Computed values

| crystal | space group | theory | spin magnetisation [T] |
|---|---|---|---|
| FeNiRhGa | F-43m, #216 | r²SCAN + SOC | 0.94 |